DFT results

Task: estimate the r2SCAN meta-GGA result for MgCd3HgSeTe4 (space group P1).
Answer: mean Mg–neighbor distance (4 nearest neighbors) 2.741 Å